{"compound": "In₂Ga₄AsPSb₄", "space_group": "Cm, No. 8", "method": "r2SCAN", "unit cell volume [Å³]": 683.1, "number of atoms in the cell": 24, "volume per atom [Å³]": 28.46}
{"compound": "BaGdAuTe₃", "space_group": "Cmcm, No. 63", "method": "PBE", "unit cell volume [Å³]": 789.8, "number of atoms in the cell": 24}
{"compound": "Hf3Zr3AuSn", "space_group": "R3", "method": "HSE06", "unit cell volume (hexagonal axes) [Å³]": 510.2, "number of formula units Z": 3}
{"compound": "Ag2AlIn", "space_group": "R3m", "method": "WC", "unit cell volume (hexagonal axes) [Å³]": 236.1, "number of formula units Z": 3}
{"compound": "Ti₃NbN₄", "space_group": "Pm-3m, No. 221", "method": "WC", "unit cell volume [Å³]": 78.09, "number of atoms in the cell": 8}
{"compound": "ScMnCu₄Ga₂", "space_group": "P4/mmm, No. 123", "method": "r2SCAN", "unit cell volume [Å³]": 110.0, "number of atoms in the cell": 8}
{"compound": "Ba₃Pt₂Au₃", "space_group": "Cmcm, No. 63", "method": "r2SCAN", "unit cell volume [Å³]": 924.8, "number of atoms in the cell": 32}
{"compound": "Ni₄AgAl₃", "space_group": "P4/mmm, No. 123", "method": "PET-OMat-S (machine-learned potential)", "unit cell volume [Å³]": 100.3, "number of atoms in the cell": 8}
{"compound": "CrF₃ (chromium trifluoride)", "space_group": "R-3c, No. 167", "method": "r2SCAN+D3", "remark": "D3 may have made this false", "unit cell volume (hexagonal axes) [Å³]": 279.6, "number of atoms in the cell": 24}
{"compound": "HfSiC₂", "space_group": "Cm, No. 8", "method": "MACE-MPA-0+D3(BJ) (machine-learned potential)", "unit cell volume [Å³]": 417.0, "number of atoms in the cell": 32}
{"compound": "half-Heusler niobium iron antimonide", "method": "PET-MAD-S 1.6 (machine-learned potential)", "unit cell volume (12 atoms) [Å³]": 208.6}
{"compound": "Na2CdS2", "space_group": "Iba2", "method": "r2SCAN", "unit cell volume (20 atoms) [Å³]": 479.2, "volume per atom [Å³]": 23.96}